Simulation summary

Q: What does r²SCAN give for Mg₃BeP₂O (P4/mmm, #123)?
A: The unit cell volume is 119.8 Å³ and the number of atoms in the cell is 7.

Q: What does r2SCAN+D4 give for C3S2Cl4 (P-1)?
A: The unit cell volume (18 atoms) is 394.9 Å³ and the volume per atom is 21.94 Å³.

Q: What does r²SCAN give for MgAu₂GeS₄ (I4̄2m, #121)?
A: The unit cell volume (16 atoms) is 352.0 Å³.

Q: What does GGA-PBEsol give for VNi₇ (I4/mmm, #139)?
A: The unit cell volume (Z = 2) is 168.6 Å³ and the volume per atom is 10.54 Å³.

Task: estimate the GGA-PBEsol result for Nb2CoIr (P4/mmm).
Answer: unit cell volume (4 atoms) 58.62 Å³ and volume per atom 14.65 Å³

Q: What does r²SCAN give for YPt₂B₂C (yttrium platinum borocarbide) (I4/mmm, #139)?
A: The unit cell volume (Z = 2) is 154.2 Å³ and the volume per atom is 12.85 Å³.

Q: What does GGA-PBEsol give for Mn₄Fe₄Ni (I4/mmm, #139)?
A: The unit cell volume is 191.4 Å³ and the number of atoms in the cell is 18.

Task: estimate the r2SCAN+rVV10 result for Zr₂NCl₂ (P3̄m1, #164).
Answer: unit cell volume (5 atoms) 89.40 Å³

Task: estimate the PET-OMAD-S (machine-learned potential) result for InGaS₃ (Cc, #9).
Answer: unit cell volume (Z = 4) 475.8 Å³

Task: estimate the vdW-DF3-opt2 result for Sn₃Si₇ (I4̄m2, #119).
Answer: unit cell volume (20 atoms) 485.5 Å³

Q: What does GGA-PBEsol give for LiTiRuSb (F4̄3m, #216)?
A: The unit cell volume is 239.0 Å³, the number of atoms in the cell is 16 and the volume per atom is 14.94 Å³.

Task: estimate the PET-OMAD-S (machine-learned potential) result for MgZnSi₂P₄ (I4̄, #82).
Answer: unit cell volume 315.8 Å³ and number of atoms in the cell 16

Task: estimate the HSE06 result for MgAs₂O₄ (P4₂/mbc, #135).
Answer: unit cell volume 395.1 Å³ and number of formula units Z 4

Q: What does optB88-vdW give for Au₃Cd (Pm3̄m, #221)?
A: The unit cell volume (4 atoms) is 74.81 Å³.

Q: What does r²SCAN give for SrMg₂Ga₄ (Immm, #71)?
A: The unit cell volume (Z = 2) is 313.5 Å³.

Task: estimate the PET-MAD-S 1.6 (machine-learned potential) result for CaYAgGa (F-43m).
Answer: unit cell volume 381.8 Å³ and number of formula units Z 4